With r2SCAN+rVV10 with HSE06 band edges, we obtain for HfO₂ (110) (polar orthorhombic hafnia structure) with a TiN (001) overlayer an electron barrier height of 1.99 eV. Experimentally, TiN on HfO2 has a Schottky barrier for electrons of 2.6 eV (polycrystalline ALD film).
Calculations on the VSe₂–monolayer MoSSe (S side down) interface with r2SCAN+rVV10 with HSE06 band edges (remark: this method failed a lab check: a barrier's change between two contacts, against spectra) yield an electron barrier height of 0.767 eV and a hole barrier height of 1.18 eV.